orthorhombic Na<sub>2</sub>InCrF<sub>8</sub> [Cmmm]; r2SCAN+U; m<sub>e</sub>* along c 2.2 mₑ; conduction-band effective mass along b 19 mₑ
LiEuB3S6 [Cc]; DFT-r2SCAN; conduction-band effective mass along b 2.2 mₑ; conduction-band effective mass at 12° from the a axis 3.0 mₑ; electron effective mass at 12° from the normal to the ab plane 5.6 mₑ